## Fe$_{2}$Pd$_{6}$CuAg (Cm, No. 8)
BEEF-vdW results
remark: another spin order may be lower
magnetic moment per formula unit: 7.32 μB

## Rb3Cu3As2 (R-3m)
HSE06 results
total magnetic moment: 0.00 μB/formula unit

## Pd$_{3}$AsS$_{5}$ (P2$_{1}$/c, No. 14)
r2SCAN results
magnetic moment: 0.00 μB per formula unit

## Y$_{2}$C electride (R$\bar{3}$m, No. 166)
HSE06+D3 results
magnetic moment: 0.35 μB/formula unit

## BaLaMn$_{2}$O$_{6}$ (P4/mmm, No. 123)
r2SCAN results
net moment: 7.0 μB/formula unit

## MgMn$_{2}$O$_{3}$ (C2/m, No. 12)
optPBE-vdW results
total spin moment: 0.00 μB/formula unit

## MoSe$_{3}$ (P$\bar{6}$2m, No. 189)
r2SCAN+rVV10 results
magnetic moment per formula unit: 0.00 μB

## SrHBr (P4/nmm, No. 129)
rev-vdW-DF2 results
magnetic moment per formula unit: 0.00 μB

## Ta$_{3}$ReOs$_{2}$Si$_{3}$ (Ima2, No. 46)
PBE results
magnetic moment: 0.00 μB per formula unit

## V$_{2}$S$_{5}$ (C2/c, No. 15)
vdW-DF2 results
remark: another spin order may be lower
total magnetic moment per formula unit: 4.00 μB

## ZnCoVO$_{4}$ (Imma, No. 74)
r2SCAN+U results
net magnetic moment: 0.00 μB/formula unit

## CoPt$_{3}$ (I4/mmm, No. 139)
r2SCAN results
net moment: 3.06 μB/formula unit